DFT results

r2SCAN+rVV10 with HSE06 band edges gives lithium at an interstitial site in B3 magnesium selenide a transition level ε(+/0) measured from the VBM of 3.60 eV and a transition level ε(+/0) measured down from the CBM of 0.07 eV.
r2SCAN predicts that the MnP-type palladium monosilicide (012) surface has a surface energy of 1.25 J/m^2.